When Ru₃Cu₂Ag [P3m1] is calculated with r²SCAN+rVV10 (remark: another spin order may be lower), the magnetic moment is 1.19 μB per formula unit. We ran DFT-r2SCAN on AgS₂ [Pa3̄] and found that its magnetic moment is 0.00 μB per formula unit. When LiBC₂ [Cmcm] is calculated with DFT-r2SCAN, the magnetic moment is 0.00 μB per formula unit. When chalcopyrite MgSiAs2 [I-42d] is calculated with r²SCAN+rVV10, the magnetic moment is 0.00 μB per formula unit. We ran DFT-HSE06 on CrCoP [Pnma] and found that its magnetic moment is 3.95 μB per formula unit. We ran DFT-r2SCAN on Fe₄Sn₃ [I4/mmm] (remark: another spin order may be lower) and found that its magnetic moment is 10.68 μB per formula unit. We ran DFT-r2SCAN on ZrTaFe [Amm2] and found that its magnetic moment is 0.00 μB per formula unit. We ran r²SCAN+D4 on V3Te3I [P3m1] (remark: the magnetic order is undecided) and found that its magnetic moment is 0.00 μB per formula unit. We ran WC on PdPtNi₂ [P4mm] (remark: another spin order may be lower) and found that its magnetic moment is 1.99 μB per formula unit. We ran r²SCANh on Ca2LuNbO6 [R3] and found that its magnetic moment is 0.00 μB per formula unit. We ran DFT-r2SCAN on TiSiO4 [P3121] and found that its magnetic moment is 0.00 μB per formula unit. We ran DFT-PBEsol on Ca2Co2AgAuGe4 [C222] (remark: not the ground state) and found that its magnetic moment is 2.33 μB per formula unit.